crystal  space group  system  method  remark  result
Y2TeSe2  Immm  Zr_Y  r2SCAN+rVV10 with HSE06 band edges  further charges may be stable  ε(0/+) − E_v 1.69 eV; E_c − ε(0/+) 0.44 eV
paralstonite Ba0.5Ca0.5CO3  -  K_Ba  r2SCAN with HSE06 band edges  further charges may be stable  ε(-/0) − E_v 1.57 eV; E_c − ε(-/0) 4.53 eV
AgHg2InSe4  Cm  V_In  r2SCAN+rVV10 with HSE06 band edges  -  ε(0/+) − E_v 0.22 eV; E_c − ε(0/+) 0.01 eV
YGaS3  Ama2  V_Ga  hybrid DFT (HSE06)  -  ε(+/3+) − E_v 0.40 eV; E_c − ε(+/3+) 2.45 eV; ε(-/+) − E_v 1.54 eV; E_c − ε(-/+) 1.30 eV; ε(3-/-) − E_v 2.18 eV; E_c − ε(3-/-) 0.66 eV
Na2SiO2(OH)2·4H2O  P-1  Al_Si  r2SCAN+rVV10 with HSE06 band edges  -  ε(-/0) − E_v 2.41 eV; E_c − ε(-/0) 4.00 eV
β-AlF3  -  Al_i  DD-RSH-CAM  -  ε(+/3+) − E_v 8.16 eV; E_c − ε(+/3+) 7.48 eV; ε(0/+) − E_v 12.27 eV; E_c − ε(0/+) 3.37 eV; ε(-/0) − E_v 14.48 eV; E_c − ε(-/0) 1.16 eV
Dy2ZnS4  Pnma  Dy_i  hybrid DFT (HSE06)  4f levels left out  ε(2+/3+) − E_v 2.14 eV; E_c − ε(2+/3+) 1.18 eV; ε(+/2+) − E_v 2.60 eV; E_c − ε(+/2+) 0.72 eV
BeP2  C2/c  V_P, site 4e at 0 0.07 0.25  r2SCAN with HSE06 band edges  further charges may be stable  ε(0/+) − E_v 0.59 eV; E_c − ε(0/+) 0.96 eV; ε(-/0) − E_v 1.41 eV; E_c − ε(-/0) 0.14 eV
half-Heusler ScNiBi  F-43m  Bi vacancy  r2SCAN with HSE06 band edges  -  ε(-/0) − E_v 0.10 eV; E_c − ε(-/0) 0.16 eV
orthorhombic Ca2Si  Pnma  P on Si's site  r2SCAN with HSE06 band edges  further charges may be stable  ε(0/+) − E_v 0.70 eV; E_c − ε(0/+) 0.01 eV
InTe  R3m  F on Te's site, site 3a at 0 0 0.49  r2SCAN+rVV10 with HSE06 band edges  -  ε(-/+) − E_v 0.26 eV; E_c − ε(-/+) 0.75 eV
DyPSe3S  P-1  N_S  hybrid DFT (HSE06)  further charges may be stable; 4f levels left out  ε(-/+) − E_v 0.67 eV; E_c − ε(-/+) 1.46 eV
CsCuS4  P2_12_12_1  H_i  r2SCAN+rVV10 with HSE06 band edges  -  ε(0/+) − E_v 0.61 eV; E_c − ε(0/+) 2.24 eV; ε(-/0) − E_v 1.23 eV; E_c − ε(-/0) 1.62 eV
BaAl(BO3)F2  P-62c  Be_B  r2SCAN with HSE06 band edges  further charges may be stable  ε(-/0) − E_v 1.60 eV; E_c − ε(-/0) 6.70 eV
amorphous TiO2  -  interstitial Co, mean over sites  DFT (r2SCAN)  the same calculation in HSE06 failed its lab check; a learned potential made the glass  ε(2+/3+) − E_v 1.06 eV; ε(+/2+) − E_v 2.52 eV; ε(0/+) − E_v 2.85 eV; ε(0/2+) − E_v 2.68 eV
Zn2SnSe4  I-4  Se on Sn's site  r2SCAN+rVV10 with HSE06 band edges  -  ε(0/+) − E_v 0.25 eV; E_c − ε(0/+) 1.52 eV; ε(-/0) − E_v 1.39 eV; E_c − ε(-/0) 0.38 eV
Cs2CdSn3Se8  P2_12_12_1  V_Se, site 4a at 0.03 0.87 0.46  r2SCAN+rVV10 with HSE06 band edges  further charges may be stable  ε(+/2+) − E_v 0.27 eV; E_c − ε(+/2+) 1.74 eV; ε(0/+) − E_v 0.30 eV; E_c − ε(0/+) 1.71 eV
Y2Si2O7  P2_1/m  C_O, site 2e at 0.99 0.25 0.34  hybrid DFT (HSE06)  further charges may be stable  ε(2+/4+) − E_v 2.78 eV; E_c − ε(2+/4+) 4.29 eV; ε(0/2+) − E_v 2.96 eV; E_c − ε(0/2+) 4.11 eV; ε(-/0) − E_v 3.53 eV; E_c − ε(-/0) 3.54 eV
bixbyite In2O3  -  nearest-neighbor Zr_In–V_In pair  hybrid DFT (HSE06)  the host may rearrange around Zr_In–v_In(+1)  ε(2-/+) − E_v 1.75 eV; E_c − ε(2-/+) 0.85 eV
γ-TeO2  -  Cu_i  hybrid DFT (HSE06)  -  ε(+/2+) − E_v 1.63 eV; E_c − ε(+/2+) 2.62 eV; ε(-/+) − E_v 3.30 eV; E_c − ε(-/+) 0.95 eV
zinc-blende CdTe  -  nearest-neighbor In_Cd–H_i pair  DFT (r2SCAN)  -  ε(0/2+) − E_v 0.46 eV
HfO2  Pca2_1  Sr_Hf  hybrid DFT (HSE06)  -  ε(2-/0) − E_v 1.18 eV; E_c − ε(2-/0) 4.90 eV
BaWO4-II  -  F_O, site 4e at 0.14 0.75 0.71  r2SCAN with HSE06 band edges  further charges may be stable  ε(0/+) − E_v 3.82 eV
InGa2N3  Cmc2_1  V_N, site 4a at 0 0.19 0.59  r2SCAN with HSE06 band edges  -  ε(2+/3+) − E_v 0.24 eV; E_c − ε(2+/3+) 1.92 eV; ε(+/2+) − E_v 0.27 eV; E_c − ε(+/2+) 1.89 eV; ε(0/+) − E_v 2.15 eV; E_c − ε(0/+) 0.02 eV
RbNaS  P4/nmm  F_S  hybrid DFT (HSE06)  -  ε(0/+) − E_v 2.88 eV; E_c − ε(0/+) 0.59 eV
γ-Ge3N4  -  V_Ge, site 16d at 0.5 0.5 0.5  r2SCAN with HSE06 band edges  -  ε(4-/3-) − E_v 2.29 eV; E_c − ε(4-/3-) 1.15 eV
K4B10O15(OH)4  C2/c  V_O, site 8f at 0.02 0.21 0.63  hybrid DFT (HSE06)  further charges may be stable  ε(0/2+) − E_v 3.91 eV; E_c − ε(0/2+) 3.10 eV
In2Se2S  C2/m  V_S  DD-RSH-CAM  further charges may be stable; The perfect crystal gains by a distortion that a defect or a carrier set off in another calculation, so it is probably unstable at 0 K, and these numbers are for the undistorted form  ε(0/2+) − E_v 1.31 eV; E_c − ε(0/2+) 1.05 eV
InGaZnO4  P2/m  nearest-neighbor W_In–F_i pair, an ordered alloy  DFT (r2SCAN)  -  ε(+/2+) − E_v 1.50 eV
hexagonal antiperovskite Ba3SbN  P63/mmc  Sb vacancy  r2SCAN+rVV10 with HSE06 band edges  further charges may be stable  ε(+/2+) − E_v 0.53 eV; E_c − ε(+/2+) 0.91 eV; E_c − ε(0/+) 0.01 eV
amorphous O60La40  -  Au_i, mean over sites  hybrid DFT (HSE06)  this method failed its lab check; a learned potential made the glass  ε(-/0) − E_v 1.71 eV; E_c − ε(-/0) 3.02 eV; ε(+/3+) − E_v 1.36 eV; E_c − ε(+/3+) 3.38 eV; ε(-/+) − E_v 2.58 eV; E_c − ε(-/+) 2.15 eV
BeZnSi2P4  I-4  V_P  hybrid DFT (HSE06)  -  ε(0/+) − E_v 0.89 eV; E_c − ε(0/+) 1.08 eV; ε(-/0) − E_v 1.34 eV; E_c − ε(-/0) 0.63 eV